Computed values

compound  space group  theory  remark  magnetic moment [μB per formula unit]
BaAg2Al3  P6/mmm  r2SCAN  -  0.00
Ti2V2W2MoZn  P4mm  LDA  -  0.00
antiperovskite Cu₃PtN  -  r2SCAN  -  0.00
Ge₂ON₂  Pnma  r2SCAN  -  0.00
pentlandite-type PdCo₈S₈  -  r2SCAN  -  0.00
SiS₂  P4₂/nmc  HSE06  -  0.00
VSb₂O₇H  P-1  r2SCAN+U  -  0.00
Mo₁₂TmGd₇O₄₈  Cm  r2SCAN  4f moments left out; the magnetic order is undecided  7.00